DFT results

- PuB12 (Fm-3m), +3% uniaxial strain along [001]: PBEsol+SOC average DOS within approximately ±0.4 eV of the Fermi level 0.271 states/eV per atom, largest on-site spin moment 3.804 μB, magnitude of the largest atomic orbital magnetic moment 1.528 μB
- PmOI (P4/nmm): HSE (remark: 4f levels left out) calculated band gap 4.6 eV
- SrTaNO<sub>2</sub> (Pmc2<sub>1</sub>), uniaxially strained by -2% along [010]: TASK median optical excitation energy 7.585 eV
- YAgSeS (P3m1): r²SCAN frequency of the lowest Γ-point optical mode (negative values denote imaginary frequencies) 12.06 cm⁻¹
- wurtzite BeO, migration of the S interstitial, charge state +2: HSE [1 1 0] migration barrier 0.91 eV
- amorphous aluminum scandium oxide (Al<sub>0.75</sub>Sc<sub>0.25</sub>O<sub>1.5</sub>): r2SCAN+rVV10 (remark: a learned potential made the glass) dens. 3.35 g/cc
- Ba2IrPdGe (P4/nmm): r²SCAN V<sub>zz</sub>(Pd) 1.50 ×10²¹ V/m², EFG asymmetry (Pd) 0.00, size of the Pd NMR quadrupolar coupling C<sub>Q</sub> 24.0 MHz, frequency of the uppermost Pd NQR line 7.19 MHz, V<sub>zz</sub>(Ge) -1.70 ×10²¹ V/m², EFG asymmetry (Ge) 0.00
- ZrNbW<sub>6</sub> (P4/mmm): r²SCAN size of the Nb NMR quadrupolar coupling C<sub>Q</sub> 5.33 MHz, frequency of the uppermost Nb NQR line 0.889 MHz
- AgCdGaF<sub>6</sub> (P-31c): HSE calculated band gap 3.7 eV
- KCrVCl6 (P-31c): r2SCAN+U+rVV10 V<sub>zz</sub>(Cl) -9.89 ×10²¹ V/m², EFG asymmetry (Cl) 0.96, size of the Cl NMR quadrupolar coupling C<sub>Q</sub> 19.5 MHz, frequency of the uppermost Cl NQR line 11.2 MHz
- amorphous ZrO2, Os on Zr's site, mean over sites: r²SCAN (remark: the same calculation in HSE06 failed its lab check; a learned potential made the glass) double donor level (2+/+) above E<sub>v</sub> 1.00 eV, donor level (+/0) above E<sub>v</sub> 1.96 eV, acceptor ionization energy (0/-) 2.54 eV, double acceptor level (-/2-) above E<sub>v</sub> 2.99 eV
- Rh<sub>5</sub>B<sub>2</sub> (C2/c): r²SCAN first-neighbor distance r(Rh–B) 2.14 Å
- Sc<sub>5</sub>BSe<sub>4</sub> (I4/m): r²SCAN width of the photon-energy range with hyperbolic dispersion 0.00 eV, mean imaginary dielectric constant ε₂ due to interband transitions at wavelengths of 800 to 2500 nm 3.7
- Zr2Sn2FeNi (P4212): PET-OMat-S (machine-learned potential) C44 56.66 GPa, maximum phonon frequency at Γ (simulation cell) 268.1 cm⁻¹, Hill-averaged Poisson ratio 0.277, longitudinal sound velocity v<sub>l</sub> (polycrystalline) 4.874 km s⁻¹, S-wave velocity of the polycrystalline material 2.707 km s⁻¹, Debye characteristic temperature from elastic data 341.8 K
- R3c LiTaO3(11-20) on R-3c LaAlO3(11-20): r2SCAN+rVV10 with HSE06 band edges valence band discontinuity ΔE<sub>v</sub> (positive if higher in LiTaO<sub>3</sub>) -0.435 eV, conduction band discontinuity ΔE<sub>c</sub> (positive if higher in LiTaO<sub>3</sub>) -0.435 eV
- Ti2Pd3 (Cmcm): r²SCAN S<sub>11</sub> at 0 K 5.94 1/TPa, S<sub>22</sub> at 0 K 6.21 1/TPa, S<sub>33</sub> at 0 K 5.27 1/TPa, S<sub>12</sub> at 0 K -2.50 1/TPa, S<sub>13</sub> at 0 K -1.22 1/TPa, S<sub>23</sub> at 0 K -1.99 1/TPa
- GaBN2 (P-6m2), at 3 GPa: r2SCAN+D4 average electron effective mass 0.47 mₑ
- NaErS<sub>2</sub> (R-3m), Na<sub>Er</sub> center, defect formation energy minimized over growth conditions: r2SCAN with HSE06 band edges defect formation energy with E<sub>F</sub> halfway between the VBM and CBM -0.01 eV
- rock-salt GaP (Fm-3m): vdW-DF-cx average DOS within approximately ±0.4 eV of the Fermi level 0.476 states/eV per atom
- CsPbNbS4 (P21/m): r2SCAN+rVV10 b-axis hole effective mass 1.0 mₑ, effective mass of holes at 8° to the a-axis 1.1 mₑ, m<sub>h</sub>* (8° from c*) 2.5 mₑ
- (1 0 0) BaZnP surface (C2/m), 11.4 Å thin film: r2SCAN+SOC VBM depth below vacuum 3.1 eV
- C24H26Br2Si2 (P-1): r2SCAN+rVV10 pressure derivative of the band gap -138 meV/GPa, calculated hydrostatic deformation potential of the gap (dE_g/dlnV) 1.20 eV, calculated direct-gap volume deformation potential a<sub>V</sub> 0.33 eV, K 8.7 GPa
- AgHg<sub>2</sub>BSe<sub>4</sub> (I-4): r2SCAN + SOC (remark: The undoped crystal's own electrons and holes change the coefficient by 10 μV/K or more up to 10¹⁸ per cm³ at 300 K, up to 10¹⁹ at 600 K and up to 10²⁰ at 900 K, and the second set's often at heavier doping and lower temperature too. Those values, of which some even have their sign reversed, hang on the gap, and on giving electrons and holes the same relaxation time. r2SCAN usually makes a gap too narrow. HSE06 gives these bands a gap of 0.59 eV) intrinsic Seebeck coefficient at room temperature with DOS scattering -124 μV K⁻¹, intrinsic Seebeck coefficient at 600 K with DOS scattering -63 μV K⁻¹, intrinsic Seebeck coefficient at 900 K with DOS scattering -44 μV K⁻¹
- Li2HfO3 (C2/c): r²SCAN C<sub>44</sub> 68.5 GPa, C<sub>55</sub> 66.4 GPa, C<sub>66</sub> 67.7 GPa, C<sub>15</sub> 48.4 GPa, C<sub>25</sub> -6.4 GPa, C<sub>35</sub> 17.7 GPa
- V<sub>6</sub>Cr<sub>5</sub>Ge (Immm): r²SCAN formation enthalpy -0.1 eV atom⁻¹
- K<sub>2</sub>AgCaCl<sub>5</sub> (Cmc2<sub>1</sub>): r2SCAN+rVV10 bulk modulus K 25 GPa
- Sr<sub>0.2</sub>Ca<sub>1.8</sub>CuO<sub>3</sub> (Immm), random solid solution: r²SCAN average Sr–O bond length 2.52 Å, average Ca–O bond length 2.46 Å
- CsK<sub>2</sub>Ho(PO<sub>4</sub>)<sub>2</sub> (P-3m1), Cs<sub>K</sub> center, defect formation energy minimized over growth conditions: r2SCAN with HSE06 band edges defect formation energy at the valence band maximum (q = 0) 0.18 eV
- La<sub>4</sub>BiAs<sub>3</sub> (Pmmm): r2SCAN+rVV10 plasma frequency 0.60 eV, root-mean-square Fermi velocity 3.19 ×10⁵ m/s, product of resistivity and mean free path 476 ×10⁻¹⁶ Ω m², minimum plasma energy ħω_p 0.56 eV, maximum plasma frequency 0.65 eV, electrical resistivity times electron mean free path (ρ·λ) for transport along the best axis 433 ×10⁻¹⁶ Ω m²
- Na<sub>2</sub>CdSiSe<sub>4</sub> (I-42m), Cu<sub>i</sub><sup>0</sup> center, relative to the pure elements, supercell of 32 atoms: PET-OMAD-S (machine-learned potential) defect formation energy 1.1 eV
- RbAlTi<sub>2</sub>O<sub>6</sub> (C2/c): r²SCAN O 2p PDOS per atom integrated over occupied states 5.0, oxygen 2p band centre (filled states only, valence band top at zero) -1.96 eV
- SrNiZn<sub>2</sub>Ga (P4/mmm): r²SCAN V/N 20 Å3/atom